{"formula": "molybdenum in copper at 800 K", "xc": "r²SCAN", "free energy of segregation to grain boundaries [eV]": -0.427, "segregation energy at the deepest site [eV]": -0.563, "volume added per dissolved atom [Å³]": 5.63}